First-principles data

compound & symmetry & method & result \\
\hline
V$_{2}$SiC & P4/mmm, #123 & PET-OMAD-S (machine-learned potential) & unit cell volume (4 atoms) 45.78 Å³ \\
Mn$_{2}$Sn$_{3}$O$_{8}$ & C2/m, #12 & MACE-MPA-0 (machine-learned potential) & unit cell volume 350.7 Å³; number of atoms in the cell 26 \\
AlIn$_{3}$N$_{4}$ & P$\bar{4}$3m, #215 & r2SCAN meta-GGA & unit cell volume 113.0 Å³; number of atoms in the cell 8 \\
Ni$_{5}$Al$_{3}$ & Im$\bar{3}$m, #229 & HSE06 hybrid DFT & unit cell volume 181.6 Å³; number of formula units Z 2 \\
Ge$_{5}$Si$_{3}$ & Cm, #8 & AM05 & unit cell volume (16 atoms) 352.4 Å³ \\
Y$_{5}$Pd$_{2}$Au & P4/ncc, #130 & r2SCAN meta-GGA & unit cell volume 803.8 Å³; number of atoms in the cell 32 \\
AuRhS$_{2}$ & R$\bar{3}$m, #166 & r2SCAN meta-GGA & unit cell volume (hexagonal axes) 227.9 Å³; number of atoms in the cell 12; volume per atom 18.99 Å³ \\
thallium fluoride (TlF) & Pbcm, #57 & r²SCAN+rVV10 & unit cell volume (Z = 4) 163.6 Å³; volume per atom 20.45 Å³ \\
Sn$_{4}$B$_{2}$O$_{11}$ & P$\bar{1}$, #2 & r2SCAN meta-GGA & unit cell volume 390.0 Å³; number of atoms in the cell 34 \\
Au$_{4}$Cu$_{2}$Zn$_{3}$ & C2/m, #12 & PET-OMAD-S (machine-learned potential) & unit cell volume 263.4 Å³; number of formula units Z 2; volume per atom 14.64 Å³ \\
In$_{3}$O$_{5}$ & P2$_{1}$/c, #14 & r2SCAN meta-GGA & unit cell volume 880.6 Å³; number of atoms in the cell 64 \\
HfWCo & Fmmm & MACE-MPA-0 (machine-learned potential) & unit cell volume (Z = 8) 377.8 Å³ \\
ScPd$_{6}$In$_{8}$ & R$\bar{3}$, #148 & r2SCAN meta-GGA & unit cell volume (hexagonal axes) 899.5 Å³; number of atoms in the cell 45 \\
YZrTaN3 & P21/m & r2SCAN meta-GGA & unit cell volume (12 atoms) 148.4 Å³ \\
wurtzite magnesium selenide & - & MACE-MPA-0+D3(BJ) (machine-learned potential) & unit cell volume (Z = 2) 104.4 Å³ \\
CuBe$_{2}$AlO$_{4}$ & P$\bar{3}$m1, #164 & r2SCAN meta-GGA & unit cell volume (Z = 1) 66.32 Å³ \\